Task: estimate the r²SCAN-L result for trigonal CoNiCu (space group P3m1, trigonal).
Answer: DOS within ~0.2 eV of EF 1.017 states/eV per atom, average band velocity magnitude at EF 3.163 10⁵ m/s, spin polarization P close to the Fermi level -68.99 % and largest single-site spin moment (m_max) 1.693 μ_B

Q: What does r2SCAN meta-GGA give for monoclinic Au2InGaO6 (space group C2/c, monoclinic) (temp. 300 K)?
A: The wavenumber below which modes carry 50% of the heat in a polycrystal with 100 nm grains is 80 cm^-1 and the wavenumber below which modes carry 90% of the heat in a polycrystal with 100 nm grains is 211 cm^-1.

Q: What does r²SCAN with HSE06 band edges give for P on O's site in bixbyite In2O3 (space group Ia-3) (in the growth that favours it most) (remark: further charges may be stable)?
A: The E_f(q = 0, EF = E_VBM) is 4.03 eV and the E_f(q = -1, EF = E_VBM) is 7.21 eV.

Q: What does r2SCAN meta-GGA give for tetragonal Cr2ZnGe (space group I4/mmm, tetragonal)?
A: The total magnetic moment per atom is 0.00 μB per atom.

Q: What does r2SCAN meta-GGA give for cubic AuBiIn (space group F-43m, cubic)?
A: The wavenumber of the lowest-lying optical phonon at the Brillouin zone centre (negative if imaginary) is 77.64 cm^-1.

Q: What does r2SCAN meta-GGA give for orthorhombic Sr2Cu9Al (space group Cmmm, orthorhombic)?
A: The Fermi-level DOS projected onto Sr 4d orbitals (per eV per Sr atom) is 0.70, the Fermi-level DOS projected onto Cu 3d orbitals (per eV per Cu atom) is 0.12 and the Fermi-level DOS projected onto Al 3p orbitals (per eV per Al atom) is 0.72.

Task: estimate the r2SCAN meta-GGA result for cubic HgTl (space group Pm-3m, cubic).
Answer: elastic stiffness constant C11 32.0 GPa, elastic stiffness constant C12 30.6 GPa and elastic stiffness constant C44 1.7 GPa

Task: estimate the r2SCAN meta-GGA result for tetragonal TiTa4Ir5 (space group P4/mmm, tetragonal).
Answer: unscreened Drude ħω_p 6.39 eV, smallest principal value of unscreened ħω_p 5.45 eV, lowest plasmon energy 14.55 eV, fraction of incident sunlight absorbed by an opaque specimen 41 %, fraction of daylight transmitted by a 10-nm-thick film 18 % and spectral width of the hyperbolic regime 0.00 eV